DFT-PBEsol gives Co3P2O8 [P-1] (remark: doubtful: two programs disagree under PBEsol; another spin order may be lower) a magnetic moment of 9.00 μB per formula unit. DFT-PBEsol predicts that the Fe-Ru compound FeRu [Pm-3m] (remark: not the ground state) has a magnetic moment of 2.79 μB per formula unit.